Pd3NaGe2 [Imma] | r²SCAN | 44 component of the elastic stiffness tensor in Voigt notation: 27.9 GPa | 55 component of the elastic stiffness tensor in Voigt notation: 54.4 GPa | 66 component of the elastic stiffness tensor in Voigt notation: 48.1 GPa